HSE gives orthorhombic MoNiSi (100) (Pnma) (8.9 Å film) (remark: doubtful: it includes the strain energy of another functional's geometry) a specific surface energy of 3.06 J m-2.
r²SCAN gives L12 CuAu3 a DOS at the Fermi level (SOC included) of 0.27 per eV per atom.
r²SCAN gives tetragonal Hf2Al (110) (I4/mcm) (terminated by 2 Hf over Hf and, on the other side, terminated by Hf over 2 Al) an average surface energy of 2.14 J m-2 and a directionally averaged mean tensile surface stress f of 0.5 N/m.
r²SCAN gives ZnSnO2 (C2/m) a second-order elastic constant C11 of 50.0 GPa, a second-order elastic constant C12 of 47.9 GPa, a second-order elastic constant C13 of 25.3 GPa, a second-order elastic constant C22 of 130 GPa, a second-order elastic constant C23 of 50.1 GPa and a second-order elastic constant C33 of 91.7 GPa.